When monoclinic C7H11N3O4 in No. 4 is calculated with r2SCAN+rVV10, the E above hull is 355 meV per atom, the cohesion energy is 4.47 eV/atom and the calculated density is 1.49 g/cc. We ran r²SCAN on orthorhombic RbLiTiO3 in No. 63 and found that its E above hull is 25 meV per atom, its cohesion energy is 5.31 eV/atom and its calculated density is 3.95 g/cc. When Rb2TiBr5Cl in I4mm is calculated with r2SCAN+rVV10, the E above hull is 2 meV per atom, the cohesion energy is 3.49 eV/atom and the calculated density is 3.95 g/cc. When monoclinic C7H7BrO in No. 4 is calculated with r2SCAN+rVV10, the E above hull is 193 meV per atom, the cohesion energy is 4.81 eV/atom and the calculated density is 1.85 g/cc. When Cs2AsH in Cmcm is calculated with r2SCAN+rVV10, the E above hull is 0.0 meV per atom, the cohesion energy is 2.24 eV/atom and the calculated density is 3.54 g/cc. We ran r²SCAN on NaB15 in I212121 and found that its E above hull is 0.0 meV per atom, its cohesion energy is 5.95 eV/atom and its calculated density is 2.53 g/cc. When NaB15 (Imma) is measured, the density is 2.44 g/cm³ (single crystal, directly measured density). We ran r2SCAN+U on tetragonal CrZrTaO6 in No. 102 and found that its E above hull is 32 meV per atom, its calculated density is 6.72 g/cc and its formation energy per atom including spin-orbit coupling is -3.163 eV/atom. We ran r²SCAN on high-pressure rhombohedral KClO3 and found that its E above hull is 112 meV per atom, its cohesion energy is 2.93 eV/atom and its calculated density is 2.51 g/cc. When KClO3 (monoclinic, P21/m) is measured, the density is 2.32 g/cm³.